Simulation summary

Compound, Symmetry, Case, Theory, Result
SnZrSe2S2, P-4, "+2.4% biaxial strain in the (110) plane, other dimensions held", r2SCAN, average distance from each atom to its closest neighbor 2.471 Å; shortest S–neighbor distance in the first coordination shell 2.410 Å; maximum first-shell S–neighbour separation r_max 2.428 Å
Al3NiCo2, P4/mmm, on the lattice of Co2PtAl3, r2SCAN, average distance from each atom to its closest neighbor 2.516 Å; average distance from the Ni site to its 12 nearest neighbors 2.650 Å